Calculated properties

Within PET-OMat-S+D3(BJ) (machine-learned potential), monoclinic CH3F (space group P2_1/c) is found to have a unit cell volume of 184.0 Å³ and a number of atoms in the cell of 20.
rhombohedral Ni2Co2IrSi10 (space group R3m) was studied in MACE-MPA-0 (machine-learned potential), where its unit cell volume (hexagonal axes) equals 613.6 Å³ and its number of formula units Z equals 3.
monoclinic Ni2Pt5Co2Pd (space group P2/m) was studied in HSE06, where its unit-cell volume equals 141.9 Å³, its number of formula units Z equals 1 and its volume per atom equals 14.19 Å³.
tetragonal Bi2TlNa (space group P4/mmm) was studied in r2SCAN+rVV10, where its conventional cell volume equals 118.6 Å³ and its number of atoms in the cell equals 4.
Ta4TeSe (space group P4mm) was studied in r2SCAN+D4, where its volume of the conventional unit cell equals 122.5 Å³ and its number of formula units Z equals 1.
orthorhombic Sn2Ge (space group Pnma) was studied in r2SCAN, where its conventional cell volume equals 370.9 Å³ and its number of formula units Z equals 4.
Within r2SCAN, V3Pb (space group Cmcm) is found to have a unit-cell volume of 256.4 Å³ and a number of atoms in the cell of 16.
monoclinic Pt3TiSi4 (space group Pm) was studied in LAK, where its unit-cell volume equals 124.8 Å³, its number of formula units Z equals 1 and its volume per atom equals 15.60 Å³.
Within r2SCAN, InAl2P2N (space group I-4m2) is found to have a unit cell volume of 213.3 Å³, a number of atoms in the cell of 12 and a volume per atom of 17.77 Å³.
orthorhombic MgDyLaSrS5 (space group Cmc2_1) was studied in PBE, where its unit cell volume equals 847.8 Å³ and its number of formula units Z equals 4.
orthorhombic yttrium chromite was studied in r2SCAN+U, where its unit cell volume equals 219.0 Å³ and its number of formula units Z equals 4.
monoclinic Cs2H6TeO6Cl2 (space group P2_1/c) was studied in r2SCAN, where its unit cell volume (Z = 2) equals 530.1 Å³.